compound & symmetry & functional & elastic constant (C11) [GPa] & elastic constant (C12) [GPa] & elastic constant (C13) [GPa] & elastic constant (C22) [GPa] & elastic constant (C23) [GPa] & elastic constant (C33) [GPa] \\
\hline
Ag3MnPd3O8 & C2/m & r2SCAN & 162 & 62.9 & 72.8 & 216 & 70.9 & 221 \\